Simulation summary

cesium silver gold bromide (Cs8AgAuBr6) (Immm) was studied in MS-B86bl (remark: doubtful: it includes the strain energy of another functional's geometry), where its excess enthalpy over a mechanical mixture of Cmmm Cs4AuBr3 and Cmmm Cs4AgBr3 equals 0.282 meV per atom.